With DFT-r2SCAN, we obtain for MgTiIrAl [F-43m] a C44 of 125.6 GPa, a Poisson's ratio ν_H in the Hill approximation of 0.286, a longitudinal wave speed c_L in a polycrystal of 5.780 km s⁻¹, a transverse wave speed c_T in a polycrystalline solid of 3.163 km s⁻¹ and a θ_D^el of 425.8 K.
With PET-OMat-S+D3(BJ) (machine-learned potential), we obtain for MgZn7S5Se3 [P3m1] a C44 of 22.87 GPa, a Poisson's ratio ν_H in the Hill approximation of 0.318, a longitudinal wave speed c_L in a polycrystal of 4.933 km s⁻¹, a transverse wave speed c_T in a polycrystalline solid of 2.549 km s⁻¹ and a θ_D^el of 308.0 K.
With MACE-MPA-0 (machine-learned potential), we obtain for Ni8Li [I4/mmm] a C44 of 113.6 GPa, a Poisson's ratio ν_H in the Hill approximation of 0.300, a longitudinal wave speed c_L in a polycrystal of 5.759 km s⁻¹, a transverse wave speed c_T in a polycrystalline solid of 3.077 km s⁻¹ and a θ_D^el of 460.4 K.
With PET-OMAD-S+D3(BJ) (machine-learned potential), we obtain for ScAlWO6 [P312] a C44 of 92.42 GPa, a Poisson's ratio ν_H in the Hill approximation of 0.289, a longitudinal wave speed c_L in a polycrystal of 7.036 km s⁻¹, a transverse wave speed c_T in a polycrystalline solid of 3.833 km s⁻¹ and a θ_D^el of 580.4 K.
With MACE-MPA-0+D3(BJ) (machine-learned potential), we obtain for Al4GeAs2Se [I-42m] a C44 of 39.80 GPa, a maximum zone-centre phonon frequency ω_max of the modelled cell of 367.1 cm⁻¹, a Poisson's ratio ν_H in the Hill approximation of 0.330, a longitudinal wave speed c_L in a polycrystal of 5.767 km s⁻¹, a transverse wave speed c_T in a polycrystalline solid of 2.907 km s⁻¹ and a θ_D^el of 341.2 K.
With EAM (force field), we obtain for Ag4PtAu [P-3m1] (SL with (m, n) = (1, 1)) a C44 of 29.49 GPa, a Poisson's ratio ν_H in the Hill approximation of 0.365, a longitudinal wave speed c_L in a polycrystal of 3.576 km s⁻¹, a transverse wave speed c_T in a polycrystalline solid of 1.646 km s⁻¹ and a θ_D^el of 217.7 K.
With SevenNet-0 (machine-learned potential), we obtain for HfZr2Ni [P4/mmm] a C44 of 6.25 GPa, a Poisson's ratio ν_H in the Hill approximation of 0.450, a longitudinal wave speed c_L in a polycrystal of 3.808 km s⁻¹, a transverse wave speed c_T in a polycrystalline solid of 1.149 km s⁻¹ and a θ_D^el of 143.6 K.
With WC, we obtain for TiIrBi [F-43m] a C44 of 46.21 GPa, a Poisson's ratio ν_H in the Hill approximation of 0.357, a longitudinal wave speed c_L in a polycrystal of 4.186 km s⁻¹, a transverse wave speed c_T in a polycrystalline solid of 1.976 km s⁻¹ and a θ_D^el of 242.7 K.